According to r2SCAN, La2Pt6AlGe (C2/m) has an interband ε2 (0.5 eV) of 67, an interband ε2 (0.75 eV) of 46, an interband ε2 (1 eV) of 35, an interband ε2 (1.25 eV) of 28, an interband ε2 (1.5 eV) of 25 and an interband ε2 (2 eV) of 25.

At the r2SCAN level, Sc8PtAg2 (C2/m) shows a states at Fermi level with spin-orbit coupling of 0.45 per eV per atom.

At the r2SCAN shifted to the HSE06 gap level, NaMg3(HAsO4)2(AsO4) (C2/c) shows a refractive index at 589 nm (along a) of 1.67, a refractive index at 589 nm (perpendicular to the ab plane) of 1.68 and a refractive index at 589 nm (along b) of 1.71.

At the r2SCAN level, Ta2Co2Zn (P4/mbm) shows a mean interband ε2 from 800 to 2500 nm of 37.

According to r2SCAN, Mg3IrPt2In3 (P-62m) has a permittivity at 633 nm (ε1) of -13 and a permittivity at 633 nm (ε2) of 15.

At the PBEsol level, SrCuCrS3 (P21/m) (spins up-up-down-down) shows a calculated band gap of 0.34 eV.

At the r2SCAN+rVV10 level, cubic ScAl3(100) on top of cubic MgSe2(100) shows a shortest distance across of 2.43 Å and an interface dipole of -1.53 eV.

According to r2SCAN, Pd5Au6In (Cmmm) has a mean Bader basin volume (Pd) of 15.5 Å³, a mean Bader basin volume (Au) of 17.8 Å³ and a mean Bader basin volume (In) of 14.3 Å³.

At the r2SCAN+rVV10 level, C14H8Cl4N2OS (P-1) shows a nearest neighbours (C–H) of 1.08 Å, a nearest neighbours (C–N) of 1.32 Å, a nearest neighbours (C–O) of 1.35 Å, a nearest neighbours (C–C) of 1.38 Å, a nearest neighbours (N–S) of 1.56 Å and a nearest neighbours (C–Cl) of 1.71 Å.

According to r2SCAN, Mn2CrS3 (C2/c) has a formation energy of -0.99 eV per atom.

At the r2SCAN+rVV10 level, C8H4O8Pb2 (P-1) shows a shear modulus of 16.9 GPa, a Young's modulus of 44.3 GPa, a Poisson ratio of 0.31, a density of 4.50 g/cm³, a hydrostatic bulk modulus of 34.7 GPa and a universal anisotropy index of 4.2.

At the OFR2 level, Ta_Mo in V6WMo (Amm2) (1 in 4) (remark: doubtful: it includes the strain energy of another functional's geometry) shows a substitution energy of 0.46 eV.